Simulation summary

[r2SCAN] CoRhSb2 [Pnnm]: density of states at the Fermi energy including spin-orbit interaction = 0.50 per eV per atom
[r2SCAN+rVV10] CsPbCdCl5 [C2/c]: occupied Cd 4d band center relative to the valence band maximum = -7.39 eV, Cl 3p orbital occupancy per atom = 5.6, occupied Cl 3p band center relative to the valence band maximum = -1.91 eV
[r2SCAN] MnIr5 [Amm2]: manganese 3d density of states at the Fermi energy per eV per manganese atom = 0.58, iridium 5d density of states at the Fermi energy per eV per iridium atom = 0.96
[r2SCAN] Ni2TiGa [P6_3/mmc]: average QTAIM charge of Ni = -0.70 e, average QTAIM charge of Ti = 1.39 e, average QTAIM charge of Ga = 0.01 e
[r2SCAN] La4RhPd3 [Pmm2]: average QTAIM charge of La = 1.35 e, average QTAIM charge of Rh = -1.43 e, average QTAIM charge of Pd = -1.33 e
[RPBE] FeB-type zirconium monogermanide(210) surface: O adsorption energy (RPBE) = -0.758 eV
[r2SCAN+U] Li4Mn3Fe3Sb2O16 [P1]: N_V (300 K) = 1e+20 cm⁻³, E(VB) − E(VB−1) in the spin channel of the valence-band maximum = 0.17 eV, E_VBM − E_VBM(opposite spin) = 0.73 eV
[r2SCAN] Sr3Cu2FeO9 [P-3m1]: Cu 3d orbital occupancy per atom = 8.9, occupied Cu 3d band center relative to the Fermi level = -3.40 eV, Fe 3d orbital occupancy per atom = 5.7, occupied Fe 3d band center relative to the Fermi level = -4.29 eV, O 2p orbital occupancy per atom = 5.0, occupied O 2p band center relative to the Fermi level = -2.34 eV
[HSE06] InGaZnO4 (IGZO) [P2/m], defect pair of Hf replacing In and a vacancy on the In sublattice (Hf(In)–V(In)), ordered alloy (remark: Hf_In–v_In can rearrange into a lower defect): defect magnetic moment μ in the q = -1 state = 1 μB, defect magnetic moment μ in the q = -2 state = 0 μB
[r2SCAN+rVV10] Cs4Sc6CCl13 [I4_1/amd]: computed energy gap = 0.00 eV
[r2SCAN] Pt10CoNi [P2/m] (remark: not the ground state): spin polarization ratio near the Fermi energy = -20.15 %
[r2SCAN+rVV10 with HSE06 band edges] C13H8AgF3N2O3S2 [P-1], vacancy on the H sublattice (V(H)), Wyckoff 2i, x = 0.47, y = 0.64, z = 0.51, at equilibrium with the decomposition phases: formation energy with the Fermi level at midgap = 1.67 eV
[r2SCAN] HfPd2Zn [Pmmn]: color coordinate L* = 75, color coordinate a* = 1, CIELAB b* = 1, CIELAB chroma = 1
[r2SCAN] m-hafnium oxide, defect pair of S replacing O and F at an interstitial site (S(O)–F(i)) (remark: S_O–F_i(+6) can rearrange into a lower defect; S_O–F_i(+6) may not be converged; S_O–F_i(+5) can rearrange into a lower defect; the host may rearrange around S_O–F_i(+5); S_O–F_i(+5) may not be converged; S_O–F_i can rearrange into a lower defect): transition level ε(6+/5+) measured from the VBM = -0.37 eV
[r2SCAN] FePdAu [Cmcm]: electric field gradient V_zz at Fe = 3.79 ×10²¹ V/m², Fe-site field-gradient asymmetry parameter = 0.43, electric field gradient V_zz at Pd = 4.86 ×10²¹ V/m², Pd-site field-gradient asymmetry parameter = 0.44, magnitude of C_Q(Pd) = 77.5 MHz, Pd NQR frequency ν_NQR (highest line) = 22.5 MHz
[r2SCAN] La2Ni5Si3 [Ibam]: electric field gradient V_zz at La = -4.27 ×10²¹ V/m², La-site field-gradient asymmetry parameter = 0.15, magnitude of C_Q(La) = 21.2 MHz, La NQR frequency ν_NQR (highest line) = 4.54 MHz